First-principles data

## BaCuF5 (Immm), at 300 K
r²SCAN results
median group velocity of heat-carrying phonons along the direction of highest thermal conductivity: 1.9 km s⁻¹
median lifetime of the phonons responsible for heat conduction along the easiest heat-flow direction: 1.2 ps

## CuMg14FeO16 (Pmmm)
HSE results
theoretical energy gap: 0.00 eV

## Hf2TiSiO8 (I-4m2, #119)
GGA-PBEsol results
mean atomic volume: 11.4 Å³ per atom

## KLiZnO2 (P3m1, #156)
HSE06+BSE results
index of refraction at 589 nm (excitons included): 1.994

## tetragonal germanium dioxide, O vacancy defect, optimal growth conditions for forming the defect
r²SCAN with HSE06 band edges results
remark: further charges may be stable
formation energy (E_F = E_g/2): 1.19 eV

## Ba2GaAsTe5 (Cmc21, #36)
r²SCAN+rVV10 results
As 4s orbital occupancy per atom: 1.9
occupied As 4s band center relative to the valence band maximum: -10.21 eV
As 4p orbital occupancy per atom: 2.9
occupied As 4p band center relative to the valence band maximum: -3.62 eV
Te 5s orbital occupancy per atom: 1.8
occupied Te 5s band center relative to the valence band maximum: -10.28 eV

## Ag2MnPdCl6 (R3)
r²SCAN+U results
electron effective mass for density of states calculations: 3.5 m_e
conduction-band effective DOS at 300 K: 1.7e+20 per cm³
spacing of the two lowest conduction bands in the spin channel of the CBM: 0.27 eV
energy of the opposite-spin conduction band minimum above the CBM: 2.34 eV
m_h*: 3.3 m_e
density-of-states mass m_d* for holes: 4.1 m_e

## Ba3GeI2 (Fddd, #70)
r²SCAN+rVV10 results
hydrostatic pressure coefficient of the energy gap: -84.3 meV/GPa
theoretical slope of E_g versus the natural logarithm of volume: 1.87 eV
theoretical direct-gap volume deformation potential a_V: 1.76 eV
bulk modulus B: 22.2 GPa

## Ni(SO4)2 (C2/m, #12)
r²SCAN+U+rVV10 and PBEsol+U results
static k value: 12.5

## La6TiGe2S14 (P3, #143)
r²SCAN shifted to the HSE06 gap results
theoretical absorption edge offset above E_g: 0.13 eV
direct-transition absorption onset at α = 10 × 10⁴ cm⁻¹: 2.56 eV
optical absorption coefficient for vertical transitions at a wavelength of 589 nm: 1.0 per μm
theoretical maximum power conversion efficiency of a 0.5 μm thick solar cell from direct absorption: 26.3 %

## AsS2 (P21, #4), substitutional Br on the S site, at (0.32, 0.51, 0.44) on Wyckoff site 2a, growth optimized to form this defect
r²SCAN+rVV10 with HSE06 band edges results
ΔE_f(q = +1) with the Fermi energy at the VBM: 0.41 eV
ΔE_f(q = 0) with the Fermi energy at the VBM: 1.78 eV
ΔE_f(q = -1) with the Fermi energy at the VBM: 2.69 eV

## a-Ta0.9Al0.1O2.4–GaAs interface
r²SCAN with hybrid band edges results
remark: a learned potential made the glass; this method failed its lab check
ΔE_c (Ta0.9Al0.1O2.4 relative to GaAs): 1.259 eV
ΔE_v (hole barrier): 3.256 eV